Computed values

When Sr$_{2}$C$_{3}$ (Pnnm) is calculated with DFT (r2SCAN), the unit cell volume (Z = 2) is 201.4 Å³ and the volume per atom is 20.14 Å³.
When Hf2FeP2 (P63/mmc) is calculated with DFT (r2SCAN), the unit cell volume is 155.8 Å³ and the number of formula units Z is 2.
We ran PET-OMat-S (machine-learned potential) on NiAgIn2 (P-3m1) and found that its unit cell volume (4 atoms) is 83.17 Å³ and its volume per atom is 20.79 Å³.
We ran DFT (PBE) on half-Heusler LiAlSn (F-43m) and found that its unit cell volume (Z = 4) is 268.7 Å³.
We ran r2SCAN+rVV10 on Mo4Te5Se3 (Cm) and found that its unit cell volume (24 atoms) is 579.4 Å³.
We ran r2SCAN+D3(BJ) on delafossite cuprous aluminate (R-3m) and found that its unit cell volume (hexagonal axes, 12 atoms) is 117.4 Å³.
We ran r2SCAN+rVV10 on C10H7N3O5Zn (Cc) and found that its unit cell volume is 979.7 Å³ and its number of formula units Z is 4.
We ran MACE-MPA-0 (machine-learned potential) on rhombohedral europium oxyfluoride and found that its unit cell volume (hexagonal axes, Z = 6) is 263.5 Å³.
When Sn$_{2}$MgCa (P4/mmm) is calculated with PET-OMat-S (machine-learned potential), the unit cell volume is 103.5 Å³ and the number of formula units Z is 1.
We ran DFT (r2SCAN) on RuPdAlGa (Pmmm) and found that its unit cell volume is 54.69 Å³ and its number of formula units Z is 1.
When BaRhGe3 (Fmm2) is calculated with hybrid DFT (HSE06), the unit cell volume is 419.7 Å³, the number of formula units Z is 4 and the volume per atom is 20.99 Å³.
We ran SevenNet-0 (machine-learned potential) on SrSbVO$_{5}$ (P-1) and found that its unit cell volume is 262.3 Å³ and its number of formula units Z is 2.
We ran SevenNet-0 (machine-learned potential) on Ge$_{2}$SiN$_{4}$ (R3m) and found that its unit cell volume (hexagonal axes) is 404.6 Å³, its number of formula units Z is 6 and its volume per atom is 9.634 Å³.
When Zn$_{5}$PtPd$_{6}$ (Immm) is calculated with DFT (r2SCAN), the unit cell volume is 340.3 Å³, the number of formula units Z is 2 and the volume per atom is 14.18 Å³.
We ran DFT (PBEsol) on rock-salt lithium chloride (Fm-3m) and found that its unit cell volume (8 atoms) is 129.8 Å³ and its volume per atom is 16.23 Å³.
When CuSr (Pm-3m) is calculated with DFT (PBEsol), the unit cell volume (2 atoms) is 50.29 Å³.
We ran DFT (r2SCAN) on Al$_{7}$InN$_{2}$Sb$_{6}$ (Pmm2) (remark: doubtful: it relaxed to a cell whose proportions differ from the given one's by over 8%) and found that its unit cell volume is 383.2 Å³, its number of atoms in the cell is 16 and its volume per atom is 23.95 Å³.
We ran SevenNet-0 (machine-learned potential) on NiTiSi$_{4}$ (R-3m) and found that its unit cell volume (hexagonal axes, 18 atoms) is 269.9 Å³.
We ran DFT (r2SCAN) on CoMnTi$_{2}$ (P4/mmm) and found that its unit cell volume (4 atoms) is 51.96 Å³ and its volume per atom is 12.99 Å³.
We ran DFT (r2SCAN) on Y$_{3}$CaSe$_{4}$ (Pm-3m) and found that its unit cell volume is 193.8 Å³ and its number of atoms in the cell is 8.
When Lu4FeSbO10 (Pm) is calculated with r2SCAN+U, the unit cell volume (Z = 4) is 801.9 Å³.
We ran r2SCAN+rVV10 on ZnMgTeSe (R3m) and found that its unit cell volume (hexagonal axes, 12 atoms) is 327.5 Å³.
When CuKSb$_{2}$Te$_{4}$ (R3m) is calculated with r2SCANh, the unit cell volume (hexagonal axes, 24 atoms) is 769.0 Å³ and the volume per atom is 32.04 Å³.
When cristobalite-type germania (P4$_{1}$2$_{1}$2) is calculated with PBE+D3(BJ), the unit cell volume (12 atoms) is 175.2 Å³.